With r2SCAN+SOC, we obtain for MoSi₂C₃ (P6₃mc) a cell volume V of 134.1 Å³ and a number of formula units Z of 2. Calculations on Ca2Y4AlGaO2 (I4/mmm) with mBEEF yield a volume of the conventional unit cell of 427.2 Å³ and a number of formula units Z of 2.